With r2SCAN meta-GGA, we obtain for ordered La4Ge2.5Si0.5 in I-4, no. 82 a rigidity modulus of 30.4 GPa, a Young's modulus of 76.3 GPa, a Poisson coefficient of 0.25, a ρ of 6.03 g/cc, a modulus of hydrostatic compression of 51.7 GPa and a universal anisotropy index A^U of 0.15. With r2SCAN meta-GGA, we obtain for Mg5Nb3N8 in R-3m (remark: metallic, and in good metals electrons carry most of the heat) a bulk-to-shear modulus ratio of 1.37, a longitudinal speed of sound of 8.92 km s⁻¹, a v_t of 5.43 km s⁻¹, a Debye sound velocity v_D of 5.99 km s⁻¹, a T_Debye of 818 K and a minimum lattice thermal conductivity κ_min of 2.3 W/mK. With r²SCAN+rVV10, we obtain for BaAg2GeSeS3 in P1, no. 1 a rigidity modulus of 18.4 GPa, a Young's modulus of 48.7 GPa, a Poisson coefficient of 0.32, a ρ of 5.18 g/cc, a modulus of hydrostatic compression of 41.8 GPa and a universal anisotropy index A^U of 0.62. Calculations on W2RuB2 in Pnnm with r2SCAN meta-GGA yield an interband contribution to ε_2 at 3 eV of 20 and an interband contribution to ε_2 at 5 eV of 14.